Computed values

With r2SCAN with HSE06 band edges, we obtain for P on Si's site in Zn2SnSiN4 [Pmn21] (in equilibrium with the phases into which the crystal would decompose) a ΔEf(q = +1) with the Fermi energy at the VBM of -1.42 eV and a ΔEf(q = 0) with the Fermi energy at the VBM of 1.10 eV.